DFT results

monoclinic CsAuO2 (C2/m) was studied in PBEsol+D3(BJ) (remark: doubtful: it relaxed to a cell whose proportions differ from the given one's by over 8%), where its ΔE_f equals -0.8 eV/atom. Within HSE06, Zr on Sc's site in zircon-type ScVO4 (I41/amd) (remark: further charges may be stable) is found to have a 300 K emission peak width (FWHM) for capture of a VBM hole by the 0 charge state of 0.79 eV. Within r2SCAN, Sr2GdRuO6 (P21/c) is found to have a C46 of 5.8 GPa. Y2Zn2Te (R-3m) was studied in r2SCAN, where its bare Drude plasma energy equals 3.26 eV, its smallest principal Drude plasma energy ħω_p equals 2.63 eV, its lowest plasmon frequency equals 14.11 eV, its α_s (opaque sample) equals 51 %, its visible light transmission (VLT) through a 10 nm film equals 53 % and its bandwidth of hyperbolic dispersion equals 0.00 eV. Within r2SCAN, WC-type NbN is found to have a theoretical density of 8.17 g/cm^3, a formation energy with respect to competing phases of 6 meV per atom, an atomisation energy per atom of 6.94 eV/atom and an electronic DOS g(E_F) of 0.08 per eV per atom. In the lab, NbN (NaCl type, Fm-3m) shows a cohesive energy of 7.405 eV per atom. In the lab, NbN (fcc, Fm-3m) shows a density of 8.41 g/cm³ (from lattice parameter). The Ni_Ag defect in tetragonal Pt6AgIn (P4/mmm) (1 in 4) was studied in PBEsol, where its density of states within about 0.4 eV of the Fermi energy equals 0.891 states/eV per atom. Within PBEsol, monoclinic LaTe2 (C2/m) (-0.75% uniaxial strain along [100]) is found to have a calculated E_gap of 0.5 eV. Within SG4, trigonal ScInPo2 (P-3m1) is found to have a c13 of 30.17 GPa, a c33 of 64.95 GPa, a c44 of 24.81 GPa, a Poisson's ratio from the Hill-averaged bulk and shear moduli of 0.298, a longitudinal sound velocity v_l (polycrystalline) of 2.769 km s⁻¹ and a polycrystalline transverse sound velocity of 1.486 km s⁻¹.